Simulation summary

HSE06 hybrid DFT run on TlTbSe2 [R-3m, No. 166] finished: Seebeck coefficient α at 900 K without doping = 375 μV/K
r2SCAN + SOC run on KY2CuS4 [Cmcm, No. 63] (remark: The undoped crystal's own electrons and holes change the coefficient by 10 μV/K or more up to 10¹⁸ per cm³ at 900 K, and the second set's often at heavier doping and lower temperature too. Those values hang on the gap, and on giving electrons and holes the same relaxation time. r2SCAN usually makes a gap too narrow) finished: S_a (undoped, 600 K) = -347 μV/K, S_a (undoped, 900 K) = -316 μV/K, Seebeck coefficient S_b of the undoped material at 600 K = -1011 μV/K, Seebeck coefficient S_b of the undoped material at 900 K = -749 μV/K
r2SCAN + SOC run on LaPS [Pnma, No. 62] (remark: The undoped crystal's own electrons and holes change the coefficient by 10 μV/K or more up to 10¹⁹ per cm³ at 600 K and up to 10²⁰ at 900 K, and the second set's often at heavier doping and lower temperature too. Those values, of which some even have their sign reversed, hang on the gap, and on giving electrons and holes the same relaxation time. r2SCAN usually makes a gap too narrow. HSE06 gives these bands a gap of 0.73 eV) finished: S_a (undoped, 300 K) = -413 μV/K, S_a (undoped, 600 K) = -229 μV/K, S_a (undoped, 900 K) = -197 μV/K, Seebeck coefficient S_b of the undoped material at 300 K = -673 μV/K, Seebeck coefficient S_b of the undoped material at 600 K = -351 μV/K, Seebeck coefficient S_b of the undoped material at 900 K = -250 μV/K
r2SCAN + SOC run on Ag2CdGeTe3Se [Cm, No. 8] (remark: The undoped crystal's own electrons and holes change the coefficient by 10 μV/K or more up to 10¹⁸ per cm³ at 300 K, up to 10¹⁹ at 600 K and up to 10²⁰ at 900 K, and the second set's often at heavier doping and lower temperature too. Those values, of which some even have their sign reversed, hang on the gap, and on giving electrons and holes the same relaxation time. r2SCAN usually makes a gap too narrow. HSE06 gives these bands a gap of 0.50 eV) finished: intrinsic S at T = 300 K along the principal axis with the smallest σ = -199 μV/K, intrinsic S at T = 600 K along the principal axis with the smallest σ = -190 μV/K, intrinsic S at T = 900 K along the principal axis with the smallest σ = -93 μV/K
HSE06 + SOC run on InSiSe3 [P-31m, No. 162] finished: S_a (undoped, 900 K) = -685 μV/K, thermopower S (undoped, c direction, 900 K) = -452 μV/K
r2SCAN + SOC run on Bi3SeS3 [P2_1/m, No. 11] (remark: The undoped crystal's own electrons and holes change the coefficient by 10 μV/K or more up to 10²¹ per cm³ at 300 K, up to 10²¹ at 600 K and up to 10²¹ at 900 K, and the second set's often at heavier doping and lower temperature too. Those values, of which some even have their sign reversed, hang on the overlap, and on giving electrons and holes the same relaxation time. r2SCAN can close a real gap. HSE06 gives these bands no gap) finished: intrinsic S at T = 300 K along the principal axis with the smallest σ = -15 μV/K, intrinsic S at T = 600 K along the principal axis with the smallest σ = -32 μV/K, intrinsic S at T = 900 K along the principal axis with the smallest σ = -49 μV/K
r2SCAN + SOC run on GeIrTe [P2_1/c, No. 14] (remark: The undoped crystal's own electrons and holes change the coefficient by 10 μV/K or more up to 10¹⁸ per cm³ at 900 K, and the second set's often at heavier doping and lower temperature too. Those values hang on the gap, and on giving electrons and holes the same relaxation time. r2SCAN usually makes a gap too narrow. HSE06 gives these bands a gap of 1.32 eV) finished: S (undoped, highest-σ direction, 600 K) = 493 μV/K, S (undoped, highest-σ direction, 900 K) = 342 μV/K, intrinsic S at T = 600 K along the principal axis with the second-largest σ = 26 μV/K, intrinsic S at T = 900 K along the principal axis with the second-largest σ = 43 μV/K, intrinsic S at T = 600 K along the principal axis with the smallest σ = -368 μV/K, intrinsic S at T = 900 K along the principal axis with the smallest σ = -175 μV/K